DFT results

- Fe (iron) (Pmmm, No. 47): DFT (r2SCAN) modulus of rigidity (G) 57 GPa, E 152 GPa; vs observed: Fe (bcc, Im-3m): shear modulus = 81.6 GPa; Fe (α, Im-3m): Young's modulus = 210 GPa (293 K)
- C11b FeAl$_2$: DFT (r2SCAN) modulus of rigidity (G) 120 GPa, E 274 GPa, lateral contraction ratio ν 0.14, density 4.81 g/cm³, bulk modulus B 126 GPa, universal anisotropic index 1.0
- Ag$_2$BeSiTe$_4$ (I$\bar{4}$, No. 82): DFT (r2SCAN) modulus of rigidity (G) 20 GPa, E 53 GPa
- Cu$_{16}$NiGa$_{15}$Se$_{24}$S$_8$ (P1, No. 1): DFT (r2SCAN) modulus of rigidity (G) 34 GPa, E 88 GPa